First-principles data

Crystal	Space group	Theory	Result
RhMnLaO4	P2_1, No. 4	r2SCAN+U	unit-cell volume 697.2 Å³; number of atoms in the cell 56
AlGaO3	R3c, No. 161	DFT-PBEsol	unit-cell volume (hexagonal axes, 30 atoms) 275.3 Å³
Sr2ScTaO6	P4/mmm	DFT (r2SCAN)	unit-cell volume (Z = 1) 133.7 Å³; volume per atom 13.37 Å³
NaLaZr2O6	R3	DFT-PBEsol	unit-cell volume (hexagonal axes, 30 atoms) 403.4 Å³; volume per atom 13.45 Å³